Calculated properties

When HoNi2B (space group Pnma) is calculated with r²SCAN+rVV10, the conventional cell volume is 198.2 Å³ and the number of formula units Z is 4.